DFT results

formula & symmetry & functional & computed band gap [eV] \\
\hline
orthorhombic CuO3Pd & #65 & hybrid DFT (HSE06) & 1.29 \\